Compound	Symmetry	Method	Result
cubic Al<sub>8</sub>As<sub>7</sub>N	F-43m	r²SCAN	density 3.744 g/cm^3; mean NN distance 2.296 angstrom; unit-cell parameter a 11.02 angstrom; mean nearest-neighbour (NN) distance of arsenic for a coordination number of 4 2.440 angstrom; mean nearest-neighbour (NN) distance of nitrogen for a coordination number of 4 2.073 angstrom
tetragonal Y<sub>2</sub>Re<sub>3</sub>Si<sub>5</sub>	P4/mnc	r²SCAN	density 8.80 g/cm^3; energy relative to competing phases -24 meV atom⁻¹; cohesion energy 6.05 eV/atom; N(E<sub>F</sub>) 0.35 per eV per atom